Compound  Symmetry  System  Method  Remark  Result  experimental value
BaSnZr₂O₆  Imm2, #44  -  HSE06  -  computed band gap 3.6 eV  -
Li(110) on WSi2(001) (molybdenum disilicide structure)  -  -  r2SCAN+rVV10  -  interfacial distance 1.71 Å  -
cadmoselite (CdSe)  -  +2.25% shear strain between [1-100] and [0001]  PBEsol  -  computed Eg (direct) 0.517 eV  unstrained CdSe (wurtzite, P63mc): band gap = 1.73 eV (at Γ)
C₂H₂O₄·2H₂O  P2₁/c, #14  -  r2SCAN+rVV10 shifted to the HSE06 gap  -  n at 589 nm along the indicatrix axis 50° from the crystallographic c axis 1.52; real part of the refractive index at 589 nm with the electric field 38° off the a axis 1.58; refractive index n along [010] at λ = 589 nm 1.61  -
YInO₃  P6₃cm, #185  substitutional manganese impurity at the indium site (Mn_In)  HSE06  further charges may be stable  zero-phonon line for electron capture in charge state +1 2.84 eV; Franck-Condon shift dFC for capture of an electron by a center of charge +1 1.19 eV; mean energy of the phonons coupled to electron capture by a center of charge +1 73 meV; lower bound on the HR factor for electron capture at charge +1 16.4; classical barrier height Eb for radiationless electron capture at defect charge +1 0.57 eV; photoluminescence peak energy for radiative recombination of a conduction-band electron with the defect in charge state +1 1.65 eV  -
Rb2GeI2Cl2  I4/mmm  -  r2SCAN+rVV10  -  Ge–Cl nearest-neighbor distance 2.62 Å; Ge–I nearest-neighbor distance 3.00 Å; Rb–Cl nearest-neighbor distance 3.48 Å  -
brookite TiO2  Pbca  -  r²SCAN  -  elastic compliance constant s11 at T = 0 K 4.94 1/TPa; elastic compliance constant s22 at T = 0 K 5.31 1/TPa; elastic compliance constant s33 at T = 0 K 4.66 1/TPa; elastic compliance constant s12 at T = 0 K -2.11 1/TPa; elastic compliance constant s13 at T = 0 K -1.27 1/TPa; elastic compliance constant s23 at T = 0 K -1.70 1/TPa  -
Fm-3m NaF(100) on I-42d AgGaSe2(110)  -  -  r2SCAN+rVV10 with HSE06 band edges  -  VBO (NaF − AgGaSe₂) -3.85 eV; CBO (NaF − AgGaSe₂) 3.60 eV  -
Fr2Ga2Sb2O7  P-3m1  -  r²SCAN  -  effective hole mass parallel to the ab plane 12 m_0; mh* (∥ c) 29 m_0  -
ScCo₃C  Pm3̄m, #221  -  r²SCAN  -  log-log slope of magnetic moment versus volume 1.89; K 180 GPa  -
K₂PbHgI₆  P1, #1  -  r2SCAN+rVV10  -  main component Vzz of the EFG tensor at Pb 21.1 ×10²¹ V/m²; EFG asymmetry parameter η at the Pb site 0.10  -
Ni₂In₃/ZnO(101̄0) metal-semiconductor junction  -  -  r²SCAN  -  specific interfacial energy 1.14 J m-2  -
HfCo₄Ir  F4̄3m, #216  -  r2SCAN + SOC  -  Hf orbital moment for magnetization along the a axis -0.024 μB; Co orbital moment for magnetization along the a axis 0.068 μB; Ir orbital moment for magnetization along the a axis 0.111 μB  -
Zr₄N₂O₅  I4cm, #108  -2% biaxial strain in the (110) plane  r²SCAN  -  ΔE vs. the undeformed cell 12.46 meV/atom; average in-plane stress (σxx + σyy)/2 (tensile > 0) -8.536 GPa  -
CaGeWO₆  P3̄1c, #163  -  r²SCAN  -  Ge–O nearest-neighbor distance 1.89 Å; W–O nearest-neighbor distance 1.92 Å; Ca–O nearest-neighbor distance 2.40 Å  -
V₂SiO₆  P2₁/c, #14  -  r2SCAN+U  the magnetic order is undecided  net magnetization 0.2 μB/atom  -